DFT results

Compound; Theory; Remark; Result
Fe–Co–B glass (52 at.% Fe, 16 at.% Co and 32 at.% B); r2SCAN; a learned potential made the glass; "harmonic c_V at 100 K 0.223 J g⁻¹ K⁻¹; harmonic c_V at 150 K 0.334 J g⁻¹ K⁻¹; harmonic c_V at 200 K 0.407 J g⁻¹ K⁻¹; harmonic c_V at 250 K 0.455 J g⁻¹ K⁻¹; harmonic c_V at room temperature 0.489 J g⁻¹ K⁻¹; harmonic c_V at 400 K 0.529 J g⁻¹ K⁻¹"
ZnGaOx glass (Zn:Ga = 66:34); r2SCAN+rVV10; a learned potential made the glass; "harmonic c_V at 500 K 0.572 J g⁻¹ K⁻¹; harmonic c_V at 600 K 0.589 J g⁻¹ K⁻¹"
Ge–As–Se glass (18 at.% Ge, 27 at.% As and 55 at.% Se); r2SCAN+rVV10; a learned potential made the glass; "harmonic c_V at 500 K 0.318 J g⁻¹ K⁻¹; harmonic c_V at 600 K 0.320 J g⁻¹ K⁻¹"
amorphous Si59C41 at 2.348 g/cm³; r2SCAN+rVV10; a learned potential made the glass; "harmonic c_V at 100 K 0.208 J g⁻¹ K⁻¹; harmonic c_V at 150 K 0.383 J g⁻¹ K⁻¹; harmonic c_V at 200 K 0.536 J g⁻¹ K⁻¹; harmonic c_V at 250 K 0.661 J g⁻¹ K⁻¹; harmonic c_V at room temperature 0.758 J g⁻¹ K⁻¹; harmonic c_V at 400 K 0.891 J g⁻¹ K⁻¹"
SiMgAlOx glass (Si:Mg:Al = 59:33:8); r2SCAN+rVV10; a learned potential made the glass; "harmonic c_V at 500 K 1.01 J g⁻¹ K⁻¹; harmonic c_V at 600 K 1.07 J g⁻¹ K⁻¹"
Co–Mo–B glass (81 at.% Co, 9 at.% Mo and 10 at.% B); r2SCAN; a learned potential made the glass; "harmonic c_V at 500 K 0.416 J g⁻¹ K⁻¹; harmonic c_V at 600 K 0.421 J g⁻¹ K⁻¹"
Sb–Te–Se–S glass (24 at.% Sb, 26 at.% Te, 22 at.% Se and 28 at.% S); r2SCAN+rVV10; a learned potential made the glass; "harmonic c_V at 100 K 0.203 J g⁻¹ K⁻¹; harmonic c_V at 150 K 0.237 J g⁻¹ K⁻¹; harmonic c_V at 200 K 0.254 J g⁻¹ K⁻¹; harmonic c_V at 250 K 0.262 J g⁻¹ K⁻¹; harmonic c_V at room temperature 0.268 J g⁻¹ K⁻¹; harmonic c_V at 400 K 0.273 J g⁻¹ K⁻¹"
ZrB glass (atomic ratio Zr:B = 70:30); r2SCAN; a learned potential made the glass; "harmonic c_V at 100 K 0.194 J g⁻¹ K⁻¹; harmonic c_V at 150 K 0.249 J g⁻¹ K⁻¹; harmonic c_V at 200 K 0.283 J g⁻¹ K⁻¹; harmonic c_V at 250 K 0.306 J g⁻¹ K⁻¹; harmonic c_V at room temperature 0.321 J g⁻¹ K⁻¹; harmonic c_V at 400 K 0.340 J g⁻¹ K⁻¹"
ZrLaOx glass (Zr:La = 70:30); r2SCAN+rVV10; a learned potential made the glass; "harmonic c_V at 500 K 0.478 J g⁻¹ K⁻¹; harmonic c_V at 600 K 0.492 J g⁻¹ K⁻¹"
Fe–W–B glass (72 at.% Fe, 13 at.% W and 15 at.% B); r2SCAN; a learned potential made the glass; "harmonic c_V at 100 K 0.186 J g⁻¹ K⁻¹; harmonic c_V at 150 K 0.254 J g⁻¹ K⁻¹; harmonic c_V at 200 K 0.292 J g⁻¹ K⁻¹; harmonic c_V at 250 K 0.316 J g⁻¹ K⁻¹; harmonic c_V at room temperature 0.331 J g⁻¹ K⁻¹; harmonic c_V at 400 K 0.348 J g⁻¹ K⁻¹"
Fe–W–Co–P glass (57 at.% Fe, 13 at.% W, 10 at.% Co and 20 at.% P); r2SCAN; a learned potential made the glass; "harmonic c_V at 500 K 0.355 J g⁻¹ K⁻¹; harmonic c_V at 600 K 0.359 J g⁻¹ K⁻¹"
amorphous Si72Al28 oxynitride with 37% N; r2SCAN+rVV10; a learned potential made the glass; "harmonic c_V at 100 K 0.214 J g⁻¹ K⁻¹; harmonic c_V at 150 K 0.372 J g⁻¹ K⁻¹; harmonic c_V at 200 K 0.511 J g⁻¹ K⁻¹; harmonic c_V at 250 K 0.629 J g⁻¹ K⁻¹; harmonic c_V at room temperature 0.729 J g⁻¹ K⁻¹; harmonic c_V at 400 K 0.877 J g⁻¹ K⁻¹"
SiKNaOx glass (Si:K:Na = 54:30:16); r2SCAN+rVV10; "a learned potential made the glass; the cells have voids"; "harmonic c_V at 100 K 0.359 J g⁻¹ K⁻¹; harmonic c_V at 150 K 0.501 J g⁻¹ K⁻¹; harmonic c_V at 200 K 0.609 J g⁻¹ K⁻¹; harmonic c_V at 250 K 0.694 J g⁻¹ K⁻¹; harmonic c_V at room temperature 0.764 J g⁻¹ K⁻¹; harmonic c_V at 400 K 0.866 J g⁻¹ K⁻¹"
TiAlHfOx glass (Ti:Al:Hf = 42:29:29); r2SCAN+rVV10; a learned potential made the glass; "harmonic c_V at 500 K 0.566 J g⁻¹ K⁻¹; harmonic c_V at 600 K 0.589 J g⁻¹ K⁻¹"
BSiOx glass (B:Si = 53:47); r2SCAN+rVV10; a learned potential made the glass; "harmonic c_V at 100 K 0.302 J g⁻¹ K⁻¹; harmonic c_V at 150 K 0.451 J g⁻¹ K⁻¹; harmonic c_V at 200 K 0.582 J g⁻¹ K⁻¹; harmonic c_V at 250 K 0.698 J g⁻¹ K⁻¹; harmonic c_V at room temperature 0.798 J g⁻¹ K⁻¹; harmonic c_V at 400 K 0.960 J g⁻¹ K⁻¹"
lanthanum gallium oxide glass (La0.6Ga0.4O1.5); r2SCAN+rVV10; a learned potential made the glass; "harmonic c_V at 100 K 0.185 J g⁻¹ K⁻¹; harmonic c_V at 150 K 0.259 J g⁻¹ K⁻¹; harmonic c_V at 200 K 0.312 J g⁻¹ K⁻¹; harmonic c_V at 250 K 0.349 J g⁻¹ K⁻¹; harmonic c_V at room temperature 0.375 J g⁻¹ K⁻¹; harmonic c_V at 400 K 0.406 J g⁻¹ K⁻¹"
amorphous Ge31Sb22Se47; r2SCAN+rVV10; a learned potential made the glass; "harmonic c_V at 500 K 0.284 J g⁻¹ K⁻¹; harmonic c_V at 600 K 0.285 J g⁻¹ K⁻¹"
amorphous Zn69In31 oxide; r2SCAN+rVV10; a learned potential made the glass; "harmonic c_V at 100 K 0.207 J g⁻¹ K⁻¹; harmonic c_V at 150 K 0.294 J g⁻¹ K⁻¹; harmonic c_V at 200 K 0.359 J g⁻¹ K⁻¹; harmonic c_V at 250 K 0.405 J g⁻¹ K⁻¹; harmonic c_V at room temperature 0.438 J g⁻¹ K⁻¹; harmonic c_V at 400 K 0.477 J g⁻¹ K⁻¹"
FeP glass (atomic ratio Fe:P = 75:25); r2SCAN; a learned potential made the glass; "harmonic c_V at 100 K 0.250 J g⁻¹ K⁻¹; harmonic c_V at 150 K 0.347 J g⁻¹ K⁻¹; harmonic c_V at 200 K 0.401 J g⁻¹ K⁻¹; harmonic c_V at 250 K 0.432 J g⁻¹ K⁻¹; harmonic c_V at room temperature 0.452 J g⁻¹ K⁻¹; harmonic c_V at 400 K 0.472 J g⁻¹ K⁻¹"
Sb–Se glass (38 at.% Sb and 62 at.% Se); r2SCAN+rVV10; a learned potential made the glass; "harmonic c_V at 100 K 0.202 J g⁻¹ K⁻¹; harmonic c_V at 150 K 0.231 J g⁻¹ K⁻¹; harmonic c_V at 200 K 0.243 J g⁻¹ K⁻¹; harmonic c_V at 250 K 0.250 J g⁻¹ K⁻¹; harmonic c_V at room temperature 0.253 J g⁻¹ K⁻¹; harmonic c_V at 400 K 0.257 J g⁻¹ K⁻¹"
tantalum gallium oxide glass (Ga/(Ta+Ga) = 0.21); r2SCAN+rVV10; a learned potential made the glass; "harmonic c_V at 500 K 0.371 J g⁻¹ K⁻¹; harmonic c_V at 600 K 0.385 J g⁻¹ K⁻¹"
aluminum silicon zirconium oxide glass (Si/(Al+Si+Zr) = 0.14, Zr/(Al+Si+Zr) = 0.06); r2SCAN+rVV10; a learned potential made the glass; "harmonic c_V at 500 K 0.950 J g⁻¹ K⁻¹; harmonic c_V at 600 K 1.00 J g⁻¹ K⁻¹"
LaTiOx glass (La:Ti = 54:46); r2SCAN+rVV10; a learned potential made the glass; "harmonic c_V at 500 K 0.494 J g⁻¹ K⁻¹; harmonic c_V at 600 K 0.509 J g⁻¹ K⁻¹"
Ni–Si–N glass (51 at.% Ni, 21 at.% Si and 28 at.% N); r2SCAN; "a learned potential made the glass; the alloy has partly unmixed"; "harmonic c_V at 500 K 0.562 J g⁻¹ K⁻¹; harmonic c_V at 600 K 0.580 J g⁻¹ K⁻¹"
Si-B-O-N glass (cation ratio Si:B = 80:20, N/(N+O) = 0.53); r2SCAN+rVV10; "a learned potential made the glass; the cells have voids"; "harmonic c_V at 500 K 1.00 J g⁻¹ K⁻¹; harmonic c_V at 600 K 1.08 J g⁻¹ K⁻¹"
amorphous Hf78Ta22 oxide; r2SCAN+rVV10; a learned potential made the glass; "harmonic c_V at 500 K 0.324 J g⁻¹ K⁻¹; harmonic c_V at 600 K 0.335 J g⁻¹ K⁻¹"
ZnSnMgOx glass (Zn:Sn:Mg = 58:31:11); r2SCAN+rVV10; a learned potential made the glass; "harmonic c_V at 100 K 0.203 J g⁻¹ K⁻¹; harmonic c_V at 150 K 0.296 J g⁻¹ K⁻¹; harmonic c_V at 200 K 0.368 J g⁻¹ K⁻¹; harmonic c_V at 250 K 0.421 J g⁻¹ K⁻¹; harmonic c_V at room temperature 0.458 J g⁻¹ K⁻¹; harmonic c_V at 400 K 0.505 J g⁻¹ K⁻¹"
Ge–Si–Se glass (43 at.% Ge, 17 at.% Si and 40 at.% Se); r2SCAN+rVV10; a learned potential made the glass; "harmonic c_V at 500 K 0.357 J g⁻¹ K⁻¹; harmonic c_V at 600 K 0.361 J g⁻¹ K⁻¹"
InSnSiOx glass (In:Sn:Si = 68:23:9); r2SCAN+rVV10; a learned potential made the glass; "harmonic c_V at 100 K 0.165 J g⁻¹ K⁻¹; harmonic c_V at 150 K 0.242 J g⁻¹ K⁻¹; harmonic c_V at 200 K 0.300 J g⁻¹ K⁻¹; harmonic c_V at 250 K 0.344 J g⁻¹ K⁻¹; harmonic c_V at room temperature 0.376 J g⁻¹ K⁻¹; harmonic c_V at 400 K 0.417 J g⁻¹ K⁻¹"
SiLiYOx glass (Si:Li:Y = 56:29:15); r2SCAN+rVV10; a learned potential made the glass; "harmonic c_V at 100 K 0.268 J g⁻¹ K⁻¹; harmonic c_V at 150 K 0.423 J g⁻¹ K⁻¹; harmonic c_V at 200 K 0.550 J g⁻¹ K⁻¹; harmonic c_V at 250 K 0.651 J g⁻¹ K⁻¹; harmonic c_V at room temperature 0.733 J g⁻¹ K⁻¹; harmonic c_V at 400 K 0.851 J g⁻¹ K⁻¹"
Si0.71B0.29:H glass (38 at.% H, mass density 1.761 g cm⁻³); r2SCAN+rVV10; "a learned potential made the glass; the alloy has partly unmixed"; "harmonic c_V at 100 K 0.339 J g⁻¹ K⁻¹; harmonic c_V at 150 K 0.532 J g⁻¹ K⁻¹; harmonic c_V at 200 K 0.704 J g⁻¹ K⁻¹; harmonic c_V at 250 K 0.848 J g⁻¹ K⁻¹; harmonic c_V at room temperature 0.965 J g⁻¹ K⁻¹; harmonic c_V at 400 K 1.13 J g⁻¹ K⁻¹"
aluminum hafnium strontium oxide glass (Hf/(Al+Hf+Sr) = 0.17, Sr/(Al+Hf+Sr) = 0.06); r2SCAN+rVV10; a learned potential made the glass; "harmonic c_V at 500 K 0.664 J g⁻¹ K⁻¹; harmonic c_V at 600 K 0.696 J g⁻¹ K⁻¹"